First-principles data

La4NiO8 [Cmmm], hole-type charge carriers
functional: HSE06 with spin–orbit coupling
highest power factor normalised by the relaxation time at 300 K: 12 ×10¹⁰ W/(m K² s)
highest power factor normalised by the relaxation time at 600 K: 19 ×10¹⁰ W/(m K² s)
highest power factor normalised by the relaxation time at 900 K: 26 ×10¹⁰ W/(m K² s)

2H-WSe2, complex of a W vacancy and P incorporated on the Se sublattice
functional: DFT-HSE06
remark: P_Se–v_W(+1) can rearrange into a lower defect; P_Se–v_W can rearrange into a lower defect
pair binding energy (positive means attraction) for Fermi energy at the valence band edge: 0.86 eV

Na3Li2SbO5 [C2/m]
functional: DFT-r2SCAN
volumetric mass density: 3.65 g/cm3
E_hull (compound itself excluded from the hull): 48 meV atom⁻¹
cohesive energy per atom: 3.92 eV/atom

Ba2NiRuO6 [R-3m]
functional: r2SCAN+U
worst-axis ρ_0λ: 73.4 ×10⁻¹⁶ Ω m²
charge-current spin polarization P_j: 100 %